First-principles data

## AlIr$_2$Mn$_2$ in P4/mmm
DFT-r2SCAN results
unit cell volume (Z = 2): 139.5 Å³
volume per atom: 13.95 Å³

## AlGaInAs$_3$ in Imm2
DFT-PBE results
unit cell volume: 306.2 Å³
number of formula units Z: 2
volume per atom: 25.52 Å³

## LuB$_3$C$_3$ in P$\bar{6}$2m
DFT-r2SCAN results
unit cell volume (7 atoms): 76.65 Å³

## ZnMgO$_2$ in P3m1
r²SCAN+rVV10 results
cell volume: 46.88 Å³
number of formula units Z: 1
volume per atom: 11.72 Å³

## beta-lead dioxide
DFT (LDA) results
volume of the conventional unit cell: 85.73 Å³
number of atoms in the cell: 6

## alpha-AuTi
DFT-r2SCAN results
conventional cell volume (Z = 2): 67.32 Å³

## Ir$_2$AsP$_3$ in P2$_1$
r²SCAN+rVV10 results
unit-cell volume: 189.1 Å³
number of formula units Z: 2

## Ti$_8$N$_7$ in P4$_3$32
DFT-r2SCAN results
unit-cell volume: 606.6 Å³
number of formula units Z: 4
volume per atom: 10.11 Å³

## Eu(OH)Cl in P63mc
r²SCAN+rVV10 results
volume of the conventional unit cell: 140.6 Å³
number of formula units Z: 2

## Ni$_4$PtCo$_4$ in I4/mmm
DFT-PBEsol results
volume of the conventional unit cell: 197.0 Å³
number of formula units Z: 2
volume per atom: 10.94 Å³

## Cu$_5$Ni in Cmmm
PET-OMAD-S (machine-learned potential) results
cell volume V (12 atoms): 133.4 Å³
volume per atom: 11.11 Å³

## TiZrCa$_2$O$_6$ in Pmm2
DFT-PBE results
cell volume V: 137.5 Å³
number of atoms in the cell: 10